Calculated properties

formula & symmetry & functional & volume of the conventional unit cell [Å³] & number of formula units Z \\
\hline
Mg5ZnSi2O10 & C2/m & rigid-ion Morse (force field) & 383.5 & 2 \\